crystal, space group, case, theory, result
Sr5P8, C2/m, "oxygen incorporated on the phosphorus sublattice, Wyckoff 4i, x = 0.29, y = 0, z = 0.74, growth conditions giving the defect its lowest formation energy", r2SCAN+rVV10 with HSE06 band edges, formation energy with the Fermi level at midgap 1.38 eV
Mg2SiGe2, Cm, -, GGA-PBEsol, bulk elastic modulus 54 GPa